{"formula": "Sc3TiNb4N", "sg": "P4/mmm", "xc": "r2SCAN meta-GGA", "total magnetic moment [μB/formula unit]": 0.00}
{"formula": "Na2CrSe2", "sg": "Cmcm, #63", "xc": "DFT (PBE)", "total magnetic moment [μB/formula unit]": 0.00}
{"formula": "Fe3Ag", "sg": "Pm-3m", "xc": "DFT-LDA", "total magnetic moment [μB/formula unit]": 6.80}
{"formula": "Nb12VAl3", "sg": "Pmmm, #47", "xc": "r2SCAN meta-GGA", "total magnetic moment [μB/formula unit]": 0.84}
{"formula": "Hg2CoNb2O8", "sg": "C2/c, #15", "xc": "r2SCAN meta-GGA", "remark": "another spin order may be lower", "total magnetic moment [μB/formula unit]": 3.00}
{"formula": "CrTe", "sg": "P4/nmm, #129", "xc": "r2SCAN+rVV10", "total magnetic moment [μB/formula unit]": 0.00}
{"formula": "AcTeI", "sg": "P21/c, #14", "xc": "r2SCAN+D4", "total magnetic moment [μB/formula unit]": 0.00}
{"formula": "CaTh2I6", "sg": "C2/m, #12", "xc": "r2SCAN+rVV10", "total magnetic moment [μB/formula unit]": 0.00}